First-principles data

CrTiSe$_4$ (P2/m, #10) by r²SCAN+rVV10 => Cr magnetic moment 2.64 μB, Ti magnetic moment 0.06 μB
Na$_3$Ho$_2$ScTe$_6$ (C2/m, #12) by r²SCAN+rVV10 shifted to the HSE06 gap => long-wavelength limit of the optical refractive index n$_∞$ 2.66, ion-clamped dielectric constant 7.05, index of refraction n for 589 nm light 3.05, zero-frequency electronic birefringence Δn(0) 0.204, birefringence at 589 nm 0.415, photon energy at which the direct absorption coefficient reaches 1 μm⁻¹ 2.41 eV
Nb$_2$Au (P4/nmm, #129) by DFT-PBEsol => average DOS within approximately ±0.2 eV of the Fermi level 0.835 states/eV per atom, ħω_p (directional average) 4.680 eV, Drude plasma frequency for light polarized in the basal plane 4.642 eV, Drude plasma frequency for light polarized along c 4.755 eV, direction-averaged resistivity scaling figure of merit (ρ$_{0λ}$) 10.27 10⁻¹⁶ Ω m², (ρλ)_ab 9.922 10⁻¹⁶ Ω m²
Pd$_2$Pt$_5$Sn (Pbam, #55) by DFT-HSE06 => calculated E$_{gap}$ 0.00 eV
Y$_2$Sc$_3$Ru$_2$ (C2/m, #12) by DFT-r2SCAN => Bader partial charge averaged over Y sites 1.36 e, Bader partial charge averaged over Sc sites 1.05 e, Bader partial charge averaged over Ru sites -2.94 e
Y$_2$MnSe$_4$ (Fd$\bar{3}$m, #227) by DFT-PBEsol => mass per unit volume 4.891 g/cc, average nearest-neighbor distance ⟨d$_{NN}$⟩ 2.605 Å, unit-cell parameter a 11.42 Å, mean interatomic distance between selenium and its 4 nearest neighbouring atoms 2.753 Å
LiCuMnO$_4$ (Imma, #74) by r²SCAN+U => Cu magnetic moment -0.98 μB, Mn magnetic moment 2.66 μB
Mn$_2$Ga (I4/mmm, #139) by DFT-r2SCAN => net magnetic moment μ 0.00 Bohr magnetons per atom; vs expt.: Mn2Ga (D022, I4/mmm): saturation moment per atom = 0.47 μB
CaAlB$_3$O$_7$ (Cmme, #67) by DFT-HSE06 => ion-clamped dielectric constant 2.93, n 1.71, linear birefringence 0.006, reflectivity below the band gap 0.069, α$_e$ 9.52 Å³ per formula unit; vs expt.: refractive index = 1.717 (johachidolite, at 589 nm, single value)
Rh$_2$Ga$_2$Ge(10$\bar{1}$0) (P$\bar{3}$m1, #164), 14.3 Å thin film by DFT (LDA) => average DOS within approximately ±0.2 eV of the Fermi level 0.537 states/eV per atom
Y$_2$CoPt$_3$Si$_4$ (P$\bar{4}$m2, #115) by SevenNet-0 (machine-learned potential) => atomic volume 16.8 A^3/atom
alpha-B (R$\bar{3}$m, #166), silicon substitutional, Wyckoff position 18h (0.14, 0.86, 0.14), at the chemical potential limit most favourable to the defect by r²SCAN with HSE06 band edges => formation energy (E$_F$ = E$_g$/2) 2.53 eV
Y$_8$Si$_{11}$ (Imm2, #44), isolated P solute atom by DFT-r2SCAN (remark: it replaces Si; with a chemical potential of -0.2 eV for the replaced atom) => heat of solution with respect to the pure elemental solute -0.91 eV
ordered Ga$_{0.25}$Al$_{0.75}$P$_{0.5}$As$_{0.5}$ (Amm2, #38), substitutional tin on the arsenic site, 1 out of 8 by DFT-r2SCAN (remark: doubtful) => M$_{tot}$ per cell 0.220 μB, largest atomic spin magnetic moment 0.048 μB
Na$_2$AgPdCl$_6$ (P1, #1) by DFT-HSE06 => maximum magnitude of the atomic-sphere moment μ(Pd) 0.53 μB, maximum magnitude of the atomic-sphere moment μ(Cl) 0.13 μB
ordered LiGa$_{0.5}$Al$_{0.5}$O$_2$ (I$\bar{4}$, #82) by DFT-PBEsol => lowest optical phonon frequency at Γ (imaginary shown as negative) 246.4 cm^-1, relative permittivity ε$_r$ (electronic contribution, averaged over directions) 3.106, long-wavelength index of refraction (isotropic average) 1.762, Δn (n$_e$ − n$_o$) 0.035
YbMgAu (Pnma, #62) by DFT-r2SCAN => B$_0$ 62 GPa
R-3m Ba3V2O8(01-12) on Ia-3 La2O3(110) by r²SCAN+rVV10 with HSE06 band edges => ΔE$_v$ (Ba$_3$V$_2$O$_8$ relative to La$_2$O$_3$) -1.13 eV, ΔE$_c$ (Ba$_3$V$_2$O$_8$ relative to La$_2$O$_3$) -0.70 eV
Li$_2$GeSSe$_2$ (Imm2, #44) by DFT-PBEsol => formation energy per atom -0.77 eV/atom
Ti$_8$NbMo$_2$ (C2/m, #12) by DFT-r2SCAN => Bader partial charge averaged over Ti sites 0.65 e, Bader partial charge averaged over Nb sites -1.39 e, Bader partial charge averaged over Mo sites -1.92 e
BaCaAuZn (Amm2, #38) by DFT-r2SCAN => calculated band gap with SOC 0.00 eV
Rb2UF6 (Cmcm), (021) surface, ending in F over Rb and 3 F, from the bulk band edges by r²SCAN+U => surface IP 4.53 eV
Cs2Fe(CO3)2 (C2/m) by r²SCAN+U => Bader partial charge averaged over Cs sites 0.87 e, Bader partial charge averaged over Fe sites 1.59 e, Bader partial charge averaged over C sites 2.33 e, Bader partial charge averaged over O sites -1.33 e
ordered Sc$_{4.5}$In$_{1.5}$N (P$\bar{3}$m1, #164) by PET-MAD-S 1.6 (machine-learned potential) => G$_H$ 54.47 GPa, Young's modulus E in the Hill approximation 133.7 GPa, elastic modulus C$_{11}$ 164.0 GPa, elastic modulus C$_{12}$ 45.59 GPa, elastic modulus C$_{13}$ 36.31 GPa, elastic modulus C$_{33}$ 170.0 GPa